Computed values

* Sc6Be16Si7 (space group Fm-3m): r2SCAN magnetic moment 0.00 μB per formula unit
* Sb2CoNiO6 (space group P4mm): r2SCAN+rVV10 (remark: another spin order may be lower) net moment 1.45 μB per formula unit
* Sc2Ti2O7 (space group C2/m): r2SCAN+rVV10 total magnetic moment per formula unit 0.00 μB
* Lu2TeS2 (space group Immm): r2SCAN total spin moment 0.00 μB/formula unit
* CrMnCoSi (space group F-43m): PBEsol (remark: doubtful) total spin moment per formula unit 2.01 μB
* LuFe4B (space group P6/mmm): r2SCAN magnetic moment per formula unit 8.39 μB
* Fe3Co4 (space group P4/mmm): r2SCAN magnetic moment 16.21 μB per formula unit
* Os3As4S2 (space group P21/c): r2SCAN (remark: the magnetic order is undecided) magnetic moment 0.00 μB/formula unit
* orthorhombic Ruddlesden–Popper La4310 (space group Cmce): PBE+D3 (remark: in its own antiferromagnetic order) net magnetic moment 0.00 μB/formula unit
* Ni7Li3Cu2 (space group Pmm2): r2SCAN (remark: another spin order may be lower) total magnetic moment per formula unit 3.34 μB
* Hf2SnS6 (space group P-3m1): PBE total magnetic moment per formula unit 0.00 μB
* Tl2Nb4O11 (space group P2_1/m): r2SCAN net moment per formula unit 0.00 μB
* IrZn2Sb (space group P6_3/mmc): r2SCAN+rVV10 magnetic moment 0.00 μB per formula unit
* K4RhPdC4 (space group P-3m1): r2SCAN+rVV10 magnetic moment per formula unit 1.0 μB
* BaVAs2O8 (space group C2/m): r2SCAN (remark: other calculations of this phase find no net moment) total spin moment 1.00 μB/formula unit
* YbRu2As2 (space group I4/mmm): r2SCAN magnetic moment 0.00 μB per formula unit
* PtAgC (space group P-3): r2SCAN total spin moment 0.00 μB/formula unit
* SrNi4As2 (space group Cmmm): r2SCAN net magnetic moment 0.54 μB/formula unit
* Zr2TiN3 (space group Immm): r2SCAN net magnetic moment 0.00 μB/formula unit
* ScZrNi (space group Cm): r2SCAN net magnetic moment per formula unit 0.46 μB
* NaLuTe2 (space group P-3m1): r2SCAN+rVV10 total spin moment per formula unit 0.00 μB
* Na3CrSiCO7 (space group P2_1/m): AM05 (remark: other calculations of this phase find no net moment) magnetic moment 3.00 μB per formula unit
* Pt6Mn5Fe (space group C2/m): PBEsol (remark: not the ground state) total spin moment 22.63 μB/formula unit
* Cu3AgPO2 (space group P3m1): r2SCAN+rVV10 net moment 0.00 μB per formula unit
* CeTeF (space group P63/mmc): PBEsol (remark: another spin order may be lower) magnetic moment per formula unit 0.99 μB
* Na4Sn3S8 (space group C2/c): r2SCAN net moment 0.00 μB/formula unit
* RuMoCl6 (space group R32): r2SCAN+U+rVV10 net moment 2.0 μB/formula unit
* Ta2RuPtSn2 (space group P-4m2): PBE magnetic moment per formula unit 0.00 μB
* NaLa2MnO6 (space group P21/c): PBE total magnetic moment 2.0 μB per formula unit
* Cs4Fe5O10 (space group C2): r2SCAN+U total spin moment 0.00 μB/formula unit
* TiTa4Fe5 (space group P4/mmm): PBEsol+SOC magnetic moment per formula unit 2.76 μB
* AgClF (space group C2/c): r2SCAN magnetic moment per formula unit 0.00 μB